## monoclinic potassium disulfate in C2/c
GW (G₀W₀@r2SCAN) results
calculated minimum direct energy gap: 9.58 eV
quasiparticle weight at the valence band maximum: 0.82
quasiparticle weight at the conduction band minimum: 0.87

## monoclinic Ca2Pd3O8 in C2/m
DFT (r2SCAN) results
effective electron mass in the b direction: 1.2 m0
electron effective mass along a direction 7° from [100]: 2.4 m0
effective electron mass at 7° to the ab-plane normal: 7.5 m0

## tetragonal WOI3 in P42/mnm
r2SCAN+U+rVV10 results
W 5d electron count per atom (filled states): 3.9
DOS-weighted average of E − E_VBM over occupied W 5d states: -3.86 eV
O 2p electron count per atom (filled states): 4.8
DOS-weighted average of E − E_VBM over occupied O 2p states: -5.21 eV
I 5p electron count per atom (filled states): 5.1
DOS-weighted average of E − E_VBM over occupied I 5p states: -2.15 eV

## tetragonal IrRu2 in I4/mmm
DFT-PBEsol results
ρab (phonon-limited, 300 K): 7.646 μΩ·cm
c-axis ρe-ph at 300 K: 8.867 μΩ·cm
electron-phonon coupling constant λ: 0.566
conduction-electron mean free path at 300 K: 6.143 nm

## RhTh2I2 in C2/m
r2SCAN+rVV10 results
E_form: -1.18 eV atom⁻¹

## tetragonal Cs2Rb4Au2O in I4/mmm
DFT (r2SCAN) results
EFG tensor eigenvalue Vzz for Cs: -8.35 ×10²¹ V/m²
EFG asymmetry parameter η at the Cs site: 0.00
Cs quadrupolar coupling magnitude: 0.693 MHz
highest nuclear quadrupole resonance frequency of cesium: 0.148 MHz
EFG tensor eigenvalue Vzz for Rb: -6.27 ×10²¹ V/m²
EFG asymmetry parameter η at the Rb site: 0.22

## orthorhombic Ga4AlB3As8 in Pmm2
PET-OMat-S (machine-learned potential) results
G_VRH: 50.01 GPa
E_Hill: 123.8 GPa
Hill-averaged Poisson ratio: 0.238
HV (empirical estimate): 7.552 GPa
longitudinal sound velocity vl (polycrystalline): 5.436 km s⁻¹
transverse elastic wave velocity in the polycrystal: 3.188 km s⁻¹

## Mg2AlPaS6 in R3
DFT (r2SCAN) results
density-of-states mass of conduction electrons: 2.7 m0
effective conduction band density of states (300 K): 1.1e+20 cm⁻³
energy offset of the second conduction band from the first: 0.07 eV
valence-band hole effective mass: 1.8 m0
valence band DOS mass: 5.5 m0
effective valence band density of states (300 K): 3.3e+20 cm⁻³

## trigonal CV2 in P-3m1, +3.6% shear strain between [0001] and [1-100]
DFT (r2SCAN) results
remark: without LO-TO splitting
highest Γ-point phonon frequency: 690 1/cm

## Ga4NP2As in Cm
DFT (r2SCAN) results
E_form: -0.39 eV atom⁻¹

## trigonal BiSiTe3 in P-31m, fluorine substitutional on tellurium
r2SCAN+rVV10 with HSE06 band edges results
remark: further charges may be stable
number of unpaired spins in charge state +1: 0.00
number of unpaired spins in charge state 0: 1

## rhombohedral YZrHCl in R3m
WC results
density of electronic states g(E) within roughly 0.2 eV on either side of the Fermi level: 1.099 states/eV per atom
avg. Fermi velocity vF: 1.527 10⁵ m/s

## monoclinic Y4Ge2Br3Cl in Cm
rVV10 results
G_VRH: 16.10 GPa
E_Hill: 40.99 GPa
highest Γ-point phonon frequency of the simulation cell: 218.3 1/cm
formation energy referenced to the P-3m1 phases of Y2GeCl2 and Y2GeBr2: 1.642 meV per atom
Hill-averaged Poisson ratio: 0.273

## rhombohedral C12H9O3PSe in R3c
r2SCAN+rVV10 results
mn* parallel to the (001) plane: 7.3 m0
me* along c: 3.8 m0

## tetragonal Cu2MgSiS4 in I-42m, holes
r2SCAN with spin–orbit coupling results
Seebeck coefficient at 300 K and a carrier concentration of 1e+18 cm⁻³: 585 μV K⁻¹
Seebeck coefficient at 300 K and a carrier concentration of 1e+19 cm⁻³: 390 μV K⁻¹
Seebeck coefficient at 300 K and a carrier concentration of 1e+20 cm⁻³: 213 μV K⁻¹
Seebeck coefficient at 300 K and a carrier concentration of 1e+21 cm⁻³: 104 μV K⁻¹

## Ba2Ag in I4/mcm
DFT-PBEsol results
C33: 26.37 GPa
C44: 4.30 GPa
direction-averaged Drude plasma frequency: 3.026 eV
ab-plane unscreened plasma frequency: 3.043 eV
c-axis unscreened plasma energy: 2.993 eV
mean ρ0 × λ over crystal directions: 19.73 10⁻¹⁶ Ω m²

## tetragonal ordered Mg0.75Cd0.25Te in P-4m2
r2SCAN+rVV10 and r2SCAN results
effective LO phonon energy ħω_LO: 29 meV

## tetragonal Zr2CN in P4/mmm, 1 + 1 superlattice
MS2 results
density of electronic states g(E) within roughly 0.4 eV on either side of the Fermi level: 0.243 states/eV per atom

## orthorhombic TiV2C2 in Immm
DFT (r2SCAN) results
V quadrupolar coupling magnitude: 8.07 MHz
highest nuclear quadrupole resonance frequency of vanadium: 1.69 MHz
EFG tensor eigenvalue Vzz for C: -0.49 ×10²¹ V/m²
EFG asymmetry parameter η at the C site: 0.14

## rhombohedral Ba6Y2W3O18 in R-3m
DFT (r2SCAN) results
Bader volume averaged over Ba sites: 22.6 Å3
Bader volume averaged over Y sites: 11.9 Å3
Bader volume averaged over W sites: 8.6 Å3
Bader volume averaged over O sites: 13.6 Å3

## monoclinic Zr4SiTe5 in C2/m
r2SCAN+rVV10 results
Zr 4d PDOS at EF (states/eV/Zr atom): 0.73
Si 3p PDOS at EF (states/eV/Si atom): 0.083
Te 5s PDOS at EF (states/eV/Te atom): 0.003
Te 5p PDOS at EF (states/eV/Te atom): 0.21

## tetragonal LiBaCuSnS4 in I-4
r2SCAN+rVV10 results
density: 4.09 g/cm^3
decomposition energy (negative if stable): 33 meV per atom
cohesive energy (E_coh): 4.16 eV atom⁻¹

## cubic LaYAgAu in F-43m
DFT (r2SCAN) results
elastic shear modulus: 19.3 GPa
Young modulus: 53.2 GPa
transverse contraction ratio: 0.38
density: 8.71 g/cm^3
incompressibility K: 72.6 GPa
universal anisotropy factor AU: 0.09

## monoclinic Zr2PdSb in P21/m
DFT (r2SCAN) results
volume: 21.2 Å³ per atom